Calculated properties

An Ag dopant on a Cd site (Ag_Cd) in Suzuki-type Na6CdCl8 was studied in r²SCAN with HSE06 band edges (remark: further charges may be stable), where its zero phonon line (electron capture at charge 0) equals 3.32 eV.

Within r²SCAN with HSE06 band edges, Be on the Si site (Be_Si) in orthorhombic beryllium silicon nitride is found to have a zero phonon line (electron capture at charge -1) of 4.31 eV, a relaxation energy (electron capture at charge -1) of 1.11 eV, a mean phonon energy (electron capture at charge -1) of 86 meV, a lower bound on the Huang Rhys factor (electron capture at charge -1) of 12.9, a classical barrier to nonradiative capture (electron capture at charge -1) of 2.30 eV and an emission peak if radiative (electron capture at charge -1) of 3.20 eV.

Within r²SCAN with HSE06 band edges, a N dopant on an O site (N_O) in monoclinic barium trimolybdate in P21/c, monoclinic (Wyckoff position 4e at (0.37, 0.12, 0.11)) is found to have a zero phonon line (electron capture at charge 0) of 1.89 eV, a relaxation energy (electron capture at charge 0) of 1.17 eV, a mean phonon energy (electron capture at charge 0) of 55 meV, a lower bound on the Huang Rhys factor (electron capture at charge 0) of 21.2, a classical barrier to nonradiative capture (electron capture at charge 0) of 0.11 eV and an emission peak if radiative (electron capture at charge 0) of 0.72 eV.

Within r²SCAN+rVV10 with HSE06 band edges, a F dopant on a S site (F_S) in hexagonal molybdenum sulfoselenide in P-6m2, hexagonal is found to have a zero phonon line (electron capture at charge +1) of 0.65 eV, a relaxation energy (electron capture at charge +1) of 0.32 eV, a mean phonon energy (electron capture at charge +1) of 16 meV, a lower bound on the Huang Rhys factor (electron capture at charge +1) of 19.9, a classical barrier to nonradiative capture (electron capture at charge +1) of 0.08 eV and an emission peak if radiative (electron capture at charge +1) of 0.33 eV.

Si on As's site in Ca3Ge2As4 in P21/c (site 4e at 0.49 0.2 0.77) was studied in r²SCAN with HSE06 band edges, where its zero phonon line (electron capture at charge 0) equals 0.95 eV, its relaxation energy (electron capture at charge 0) equals 0.23 eV, its mean phonon energy (electron capture at charge 0) equals 24 meV, its lower bound on the Huang Rhys factor (electron capture at charge 0) equals 9.8, its classical barrier to nonradiative capture (electron capture at charge 0) equals 0.55 eV and its emission peak if radiative (electron capture at charge 0) equals 0.72 eV.

Within r²SCAN with HSE06 band edges, a Sb monovacancy (V_Sb) in cubic Ba2ScSbO6 in Fm-3m, cubic (remark: further charges may be stable) is found to have a zero phonon line (electron capture at charge -1) of 3.11 eV, a relaxation energy (electron capture at charge -1) of 3.01 eV, a mean phonon energy (electron capture at charge -1) of 44 meV, a lower bound on the Huang Rhys factor (electron capture at charge -1) of 69.1 and a classical barrier to nonradiative capture (electron capture at charge -1) of 0.00 eV.

Within r²SCAN with HSE06 band edges, Al on Sn's site in SnGe3O8 in Immm (remark: further charges may be stable) is found to have a zero phonon line (electron capture at charge 0) of 2.30 eV, a relaxation energy (electron capture at charge 0) of 1.13 eV, a mean phonon energy (electron capture at charge 0) of 65 meV, a lower bound on the Huang Rhys factor (electron capture at charge 0) of 17.4, a classical barrier to nonradiative capture (electron capture at charge 0) of 0.30 eV and an emission peak if radiative (electron capture at charge 0) of 1.17 eV.

Within r²SCAN with HSE06 band edges, a Co dopant on a Ga site (Co_Ga) in orthorhombic Ba2InGaO5 in Imma, orthorhombic is found to have a zero phonon line (electron capture at charge +1) of 2.17 eV, a relaxation energy (electron capture at charge +1) of 0.86 eV, a mean phonon energy (electron capture at charge +1) of 65 meV, a lower bound on the Huang Rhys factor (electron capture at charge +1) of 13.1 and an emission peak if radiative (electron capture at charge +1) of 1.31 eV.